First-principles data

Formula  Symmetry  Case  Functional  Lowest optical phonon at the zone centre (negative if imaginary) [cm⁻¹]  Mean electronic relative permittivity  Long-wavelength refractive index (mean over directions)
RbAg2AuS2  C2/m  +0.8% biaxial strain in the (010) plane  DFT (PBEsol)  45.49  5.566  2.359